Simulation summary

[SevenNet-l3i5 (machine-learned potential)] GaSn (C2/m) (remark: doubtful): conventional cell volume = 95.64 Å³, number of atoms in the cell = 4
[DFT (PBE)] Tl3NbSe4 (I-43m): volume of the conventional unit cell (Z = 2) = 519.6 Å³
[r2SCAN meta-GGA] Rb2NaIrO6 (Fm-3m): volume of the unit cell = 599.6 Å³, number of formula units Z = 4
[HSE06 hybrid DFT] YAgO2 (P2/c): volume of the unit cell = 127.1 Å³, number of formula units Z = 2, volume per atom = 15.89 Å³
[PET-OMAD-S (machine-learned potential)] HfNb2Si6 (C222): unit-cell volume (18 atoms) = 267.1 Å³, volume per atom = 14.84 Å³
[optB86b-vdW] Cs2PtTe2 (Cmcm): unit cell volume = 752.8 Å³, number of formula units Z = 4
[r2SCAN meta-GGA] K2Tl3InBr6 (C2): unit cell volume (Z = 2) = 883.2 Å³
[HISS] LiAgPbMnCl6 (R3): unit cell volume (hexagonal axes) = 761.5 Å³, number of atoms in the cell = 30